At the r2SCAN+rVV10 level, BiCuSeCl2 (space group Cmcm) shows a cell volume (Z = 4) of 452.8 Å³. At the PET-OMat-S+D3(BJ) (machine-learned potential) level, In3AlN4 (space group Amm2) shows a cell volume of 228.7 Å³ and a number of atoms in the cell of 16. According to r2SCAN+rVV10, GeSCl (space group Cm) has a cell volume of 317.4 Å³ and a number of formula units Z of 4. According to GFN1-xTB (tight binding), zinc-blende AlP has a cell volume (8 atoms) of 172.0 Å³.